Computed values

1. (10-17)-oriented ilmenite-type lithium niobate surface (R-3), O termination above a half layer of Li, O and Nb₂O₂, from the bulk band edges: HSE06 hybrid DFT surface electron affinity 2.91 eV [measured: LiNbO3 (R3c): surface electron affinity 1.5 eV]
2. monoclinic Cl₂FTb (C2/c): r2SCAN meta-GGA formation energy from the elements -3.27 eV atom⁻¹
3. Ba3TiS5 (I4/mcm): r²SCAN + SOC valence-band spin-splitting energy 0.00 meV, linear-in-k valence-band spin-splitting parameter 0.00 eV Å, CB spin splitting 0.00 meV, linear spin-splitting coefficient of the conduction band 0.00 eV Å
4. tetragonal AlIn₃Sb₄ (I-42m): r2SCAN meta-GGA large-polaron binding energy for holes 3 meV, Fröhlich polaron binding energy E_p (electron) 1 meV